Computed values

YPd2Ge2 (space group P4/nmm) was studied in r2SCAN meta-GGA, where its CIE L* equals 76, its a* (CIELAB colour) equals 7, its yellowness (b*) equals 11 and its C*_ab equals 13.
Within r2SCAN meta-GGA, MgAuZn3 (space group P21/m) is found to have a hyperbolic window width of 0.00 eV and an average interband ε₂ between 800 and 2500 nm of 65.